We ran DFT-PBE on Fe$_4$Pt$_4$NiPd$_3$ (space group P1, #1) and found that its unit-cell volume is 170.6 Å³ and its number of formula units Z is 1.
When ScTa2Ga4 (space group I4/mmm) is calculated with DFT-r2SCAN, the unit-cell volume (Z = 2) is 239.4 Å³.
When HCdOF (space group Pnma, #62) is calculated with DFT-r2SCAN, the unit-cell volume is 192.0 Å³ and the number of formula units Z is 4.
When VAu$_5$ (space group P2/m, #10) is calculated with MACE-MPA-0 (machine-learned potential), the unit-cell volume (Z = 1) is 105.8 Å³.
When SrCuSF (space group P4/nmm, #129) is calculated with OFR2, the unit-cell volume (Z = 2) is 131.2 Å³.
We ran PET-OMAD-S (machine-learned potential) on ZrCuAl$_5$ (space group P4/mmm, #123) and found that its unit-cell volume (7 atoms) is 114.9 Å³ and its volume per atom is 16.41 Å³.
We ran DFT-PBEsol on AuVO$_2$ (space group R-3m, #166) (remark: doubtful) and found that its unit-cell volume (hexagonal axes) is 156.5 Å³, its number of atoms in the cell is 12 and its volume per atom is 13.04 Å³.
We ran DFT-r2SCAN on MgHg$_4$S$_3$Te$_2$ (space group R3m, #160) and found that its unit-cell volume (hexagonal axes) is 881.1 Å³ and its number of atoms in the cell is 30.
We ran PET-OMAD-S (machine-learned potential) on HfTi$_3$O$_8$ (space group P2, #3) and found that its unit-cell volume is 127.1 Å³, its number of formula units Z is 1 and its volume per atom is 10.59 Å³.
When WTi$_5$C$_3$N$_3$ (space group P4mm, #99) is calculated with DFT-PBEsol, the unit-cell volume (Z = 1) is 115.9 Å³.
We ran DFT-r2SCAN on kesterite copper zinc tin sulphide and found that its unit-cell volume is 317.0 Å³ and its number of formula units Z is 2.
We ran DFT-HSE06 on Au$_3$Sn (space group Fm-3m, #225) and found that its unit-cell volume (Z = 4) is 306.8 Å³.
When CrAs2 (space group Pnnm) is calculated with DFT-PBEsol (remark: not the ground state; doubtful), the unit-cell volume is 100.5 Å³ and the number of atoms in the cell is 6.
We ran r2SCAN+rVV10 on Co$_2$ZnAl$_3$ (space group P4/mmm, #123) and found that its unit-cell volume is 74.50 Å³ and its number of formula units Z is 1.
When lanarkite-type lead oxymolybdate is calculated with DFT-PBE, the unit-cell volume (Z = 4) is 594.8 Å³.
We ran r2SCAN+rVV10 on InGaBP$_3$ (space group P6$_3$mc, #186) and found that its unit-cell volume is 226.2 Å³, its number of atoms in the cell is 12 and its volume per atom is 18.85 Å³.
When HfZr$_2$Ru$_3$ (space group P4/mmm, #123) is calculated with DFT-PBEsol, the unit-cell volume (6 atoms) is 100.5 Å³.
We ran HSEsol on zabuyelite (Li2CO3) (space group C2/c) and found that its unit-cell volume (Z = 4) is 227.8 Å³.
When tantalum triselenide (space group P2$_1$/m, #11) is calculated with r2SCAN+rVV10, the unit-cell volume (Z = 6) is 520.1 Å³.
We ran DFT-r2SCAN on LiP$_3$S$_2$ (space group P2$_1$/m, #11) and found that its unit-cell volume (Z = 2) is 253.8 Å³.
When CuZr3(P2O7)4 (space group P1) is calculated with PBE0, the unit-cell volume is 573.2 Å³ and the number of formula units Z is 1.
We ran DFT-PBEsol on ZrVSi$_4$ (space group P2, #3) and found that its unit-cell volume is 259.0 Å³ and its number of formula units Z is 3.
We ran DFT-PBE on SrNiOTe (space group Cmcm, #63) and found that its unit-cell volume (Z = 4) is 373.3 Å³ and its volume per atom is 23.33 Å³.
When CsHg$_4$P$_2$As (space group P4/mmm, #123) is calculated with DFT-r2SCAN, the unit-cell volume (Z = 1) is 219.7 Å³.
When Dy$_2$CdTe$_4$ (space group Fd-3m, #227) is calculated with DFT-r2SCAN, the unit-cell volume is 1989 Å³ and the number of formula units Z is 8.
When SrMg$_2$SnSi (space group I4mm, #107) is calculated with BLYP, the unit-cell volume (Z = 2) is 266.4 Å³.
When AuAlS$_2$ (space group C2/c, #15) is calculated with rMS-RPBEl, the unit-cell volume (16 atoms) is 308.1 Å³ and the volume per atom is 19.26 Å³.
We ran DFT-PBEsol on Cs$_2$Li$_2$ThO$_4$ (space group C2/m, #12) and found that its unit-cell volume is 306.2 Å³ and its number of formula units Z is 2.
When In$_4$GaSb$_2$P$_3$ (space group Cm, #8) is calculated with PET-OMAD-S (machine-learned potential), the unit-cell volume (20 atoms) is 550.0 Å³.
We ran PET-OMAD-S+D3(BJ) (machine-learned potential) on MgCu$_2$In$_2$S$_5$ (space group Cm, #8) and found that its unit-cell volume (20 atoms) is 409.3 Å³.
We ran DFT-PBEsol on AuSbS$_2$ (space group R3m, #160) and found that its unit-cell volume (hexagonal axes, 12 atoms) is 288.3 Å³.
When Ta5W (space group Cmmm) is calculated with rev-vdW-DF2, the unit-cell volume is 210.6 Å³ and the number of formula units Z is 2.